Calculated properties

With linear response in PBEsol, we obtain for Ti4ZnB6 [Cmmm, #65] a λ_ep of 0.19. Calculations on Ti3NbN4 [Pm-3m, #221] with linear response in r2SCAN yield a λ_ep of 1.21. Calculations on La6MgIn [Fm-3m, #225] (spin-orbit: if heavy) with linear response in r2SCAN yield a λ_ep of 1.87. Calculations on Ti4SiN2 [Cmcm, #63] with linear response in r2SCAN yield a λ_ep of 0.40. Calculations on TiNb2C3 [I4/mmm] with linear response in r2SCAN yield a λ_ep of 0.68. Calculations on ScFeSi3 [I4mm, #107] (spin-orbit: if heavy) with linear response in r2SCAN yield a λ_ep of 0.49. With linear response in r2SCAN, we obtain for Mg4B7F [P-3m1] a λ_ep of 0.66. Calculations on Pd5Al3 [Pbam, #55] with linear response in r2SCAN yield a λ_ep of 0.27. Calculations on ScZr4N4 [I4/m] with linear response in r2SCAN yield a λ_ep of 0.72.